We ran SevenNet-l3i5 (machine-learned potential) on CaBi₂SiO₆ (No. 146) and found that its formation enthalpy is -2.0 eV/atom.

When AgMg2InTe4 (I-42m) is calculated with r2SCAN and r2SCAN+rVV10, the largest linear electro-optic coefficient is 4.63 pm/V, the maximum electro-optic figure of merit n³r is 80.1 pm/V and the highest n³r normalized by the relative permittivity in the field direction is 8.93 pm/V.